r2SCAN+rVV10 predicts that strontium oxide (100) [Fm-3m] with a Bi2Al4O9(001) [Pbam] overlayer has a work of separation per unit area of 0.514 J m⁻², a shortest interatomic distance across the interface of 2.32 Å and a potential step due to the interface dipole of 1.10 eV.
r²SCAN gives NbFe4Ir [F-43m] an occupation n_4d per Nb atom of 4.3, an occupied Nb 4d band centre relative to E_F of -2.82 eV, an occupation n_3d per Fe atom of 6.7, an occupied Fe 3d band centre relative to E_F of -2.70 eV, an occupation n_5d per Ir atom of 8.0 and an occupied Ir 5d band centre relative to E_F of -3.12 eV.
r²SCAN predicts that MgV2Ni9 [P4/mmm] has a width of the hyperbolic frequency range of 0.00 eV and a ⟨ε_2^inter⟩ (800–2500 nm) of 57.
r²SCAN predicts that Y2AuGa [P2_1/m] has a stiffness matrix element C11 of 132 GPa, a stiffness matrix element C12 of 59.1 GPa, a stiffness matrix element C13 of 48.4 GPa, a stiffness matrix element C22 of 128 GPa, a stiffness matrix element C23 of 70.2 GPa and a stiffness matrix element C33 of 106 GPa.
r2SCAN+rVV10 shifted to the HSE06 gap gives Sr3AsCl3 [Pm-3m] a long-wavelength limit of the optical refractive index n_∞ of 2.00, an electronic part of the relative permittivity (ε_el) of 4.01, a RI at 589 nm of 2.19, a direct absorption onset at α = 1 μm⁻¹ of 2.42 eV, a calculated absorption onset relative to the band gap of 0.00 eV and a direct absorption onset at α = 10 μm⁻¹ of 2.85 eV.
HSE gives PbSb2Te4 [R-3m] a calculated E_g (direct) of 0.61 eV, a calculated band-gap energy (incl. SOC) of 0.09 eV and a calculated lowest direct bandgap including spin-orbit interaction of 0.09 eV.
r²SCAN gives Y2Zn2Al [P4/mbm] a bulk modulus K of 68 GPa.
r²SCAN gives MgGa5 [Cm] a reflectivity at 450 nm of 90 %, a reflectivity at 550 nm of 89 %, a reflectivity at 633 nm of 88 % and a reflectivity at 650 nm of 88 %.
r2SCAN+rVV10 gives C8H12N2O6 [P2_1/c] an electron effective mass of 6.80 m_0.
r²SCAN gives Rb6AgF12 [R-3] an electric field gradient (EFG) V_zz at rubidium nuclei of 3.54 ×10²¹ V/m², a Rb-site field-gradient asymmetry parameter of 0.99, a magnitude of the Rb quadrupole coupling constant of 11.4 MHz, a highest ν_NQR(Rb) of 6.58 MHz, an electric field gradient (EFG) V_zz at silver nuclei of 0.105 ×10²¹ V/m² and an Ag-site field-gradient asymmetry parameter of 0.00.
r²SCAN predicts that LaCdB5O10 [P2_1/c] has a B/G of 2.33, a longitudinal sound velocity v_L of 7.12 km s⁻¹, a shear wave velocity of 3.72 km s⁻¹, an average speed of sound of 4.16 km s⁻¹, a characteristic Debye temperature Θ of 578 K and a minimum phonon thermal conductivity of 1.8 W/(m K).
PBEsol+DMFT gives Hg substituting for In (4-fold site) in MgMnIn4S8 [R3m] (1 in 8) (remark: not the ground state) a largest persistent d-electron local moment in the paramagnet of 4.450 Bohr magnetons and a maximum instantaneous local moment of a d shell of 4.500 Bohr magnetons.
r²SCAN predicts that stannite copper cadmium tin selenide (-1.2% isotropic strain within the (100) plane) has a lowest zone-centre optic mode frequency (negative when imaginary) of 45.48 cm-1.
r2SCAN+U+rVV10 predicts that AgCo2Br6 [C2/c] has a minimum Co–Br interatomic distance of 2.41 Å and a minimum Ag–Br interatomic distance of 2.60 Å.
r²SCAN gives Mn2Al3 [P4_132] (for T = 300 K) a 50% thermal conductivity accumulation frequency of 81 cm-1 and a 90% thermal conductivity accumulation frequency of 192 cm-1.
HSE predicts that a neutral K antisite on the Cs site (K_Cs) in CsK2RhO2 [I4/mmm] (30-atom supercell, elemental reference states) (remark: doubtful: it includes the strain energy of another functional's geometry) has a formation energy of 0.0 eV.